Calculated properties

Q: What does PET-MAD-S 1.6 (machine-learned potential) give for Ta$_{2}$OsRu (C2, monoclinic)?
A: The unit cell volume (Z = 2) is 127.6 Å³.

Q: What does PBEsol give for TaIrAl (P-62m, hexagonal)?
A: The unit cell volume is 138.2 Å³ and the number of formula units Z is 3.

Q: What does r2SCAN give for Au$_{2}$Zn$_{3}$ (Cmcm, orthorhombic)?
A: The unit cell volume is 306.6 Å³, the number of atoms in the cell is 20 and the volume per atom is 15.33 Å³.

Q: What does r2SCAN give for Ca$_{2}$La (Cmcm, orthorhombic)?
A: The unit cell volume is 495.4 Å³, the number of atoms in the cell is 12 and the volume per atom is 41.28 Å³.

Q: What does r2SCAN+rVV10 give for Ba$_{2}$Ag$_{2}$ThTe$_{5}$ (C2/m, monoclinic)?
A: The unit cell volume (Z = 2) is 679.6 Å³.

Task: estimate the PBEsol result for ZrCo$_{3}$Ge$_{2}$Si$_{2}$ (Pm, monoclinic).
Answer: unit cell volume (Z = 1) 107.5 Å³

Task: estimate the r2SCAN result for Ba6Au2O (P21/c).
Answer: unit cell volume 698.2 Å³, number of formula units Z 2 and volume per atom 38.79 Å³

Q: What does LDA give for Nb$_{2}$PtPd (I4/mmm, tetragonal)?
A: The unit cell volume is 124.1 Å³ and the number of atoms in the cell is 8.

Task: estimate the MS0 result for SrPt2GaAl (I-4m2).
Answer: unit cell volume 197.2 Å³ and number of atoms in the cell 10

Task: estimate the r2SCAN+rVV10 result for Nb2MoSe4Te2 (P3m1).
Answer: unit cell volume 217.7 Å³, number of formula units Z 1 and volume per atom 24.19 Å³

Q: What does r2SCAN+D3(BJ) give for sellaite (magnesium fluoride)?
A: The unit cell volume is 63.73 Å³ and the number of formula units Z is 2.

Task: estimate the r2SCAN+rVV10 result for YPtSi (Pnma).
Answer: unit cell volume (12 atoms) 221.5 Å³

Task: estimate the PBEsol result for Tl$_{2}$BC$_{2}$ (I4/mmm, tetragonal).
Answer: unit cell volume 149.4 Å³, number of formula units Z 2 and volume per atom 14.94 Å³

Q: What does PBEsol give for NiZnSi6N6 (Fm-3m)?
A: The unit cell volume is 1590 Å³ and the number of atoms in the cell is 56.

Task: estimate the r2SCAN result for Y$_{3}$InAs$_{2}$Te$_{2}$ (P3m1, trigonal).
Answer: unit cell volume (8 atoms) 230.9 Å³ and volume per atom 28.86 Å³

Q: What does r2SCAN give for Ni$_{4}$Pd$_{4}$Cu$_{5}$ (I4/m, tetragonal)?
A: The unit cell volume (26 atoms) is 321.1 Å³.

Q: What does PBEsol give for Zr8Rh (I4/mmm)?
A: The unit cell volume is 374.0 Å³, the number of atoms in the cell is 18 and the volume per atom is 20.78 Å³.

Task: estimate the r2SCANh result for Zr$_{6}$ON$_{5}$ (C2/m, monoclinic).
Answer: unit cell volume 288.2 Å³, number of formula units Z 2 and volume per atom 12.01 Å³

Task: estimate the TPSS result for Sn$_{5}$Se$_{4}$Te (I4/mmm, tetragonal).
Answer: unit cell volume (20 atoms) 571.4 Å³

Q: What does r2SCAN give for RaSr$_{2}$TeO$_{6}$ (R3, rhombohedral)?
A: The unit cell volume (hexagonal axes, 30 atoms) is 474.0 Å³ and the volume per atom is 15.80 Å³.

Q: What does r2SCAN give for lithium tantalate (R-3c, rhombohedral)?
A: The unit cell volume (hexagonal axes, 30 atoms) is 319.2 Å³.

Task: estimate the LDA result for A15 Mo$_{3}$Al (Pm-3n, cubic).
Answer: unit cell volume 116.8 Å³ and number of atoms in the cell 8

Task: estimate the r2SCAN+rVV10 result for Ag$_{2}$In$_{2}$SeS$_{3}$ (C2, monoclinic).
Answer: unit cell volume 400.2 Å³ and number of atoms in the cell 16

Task: estimate the r2SCAN result for BaPt$_{2}$CuZn$_{4}$ (R-3m, rhombohedral).
Answer: unit cell volume (hexagonal axes, 24 atoms) 444.5 Å³ and volume per atom 18.52 Å³